Calculated properties

orthorhombic CaCsF6Tl in Imma
functional: DFT-r2SCAN
shortest Tl–F bond length: 2.14 Å
shortest Ca–F bond length: 2.19 Å
shortest Cs–F bond length: 2.95 Å

YPuI6 in C2
functional: r2SCAN+rVV10
shortest Y–I bond length: 3.02 Å
shortest Pu–I bond length: 3.09 Å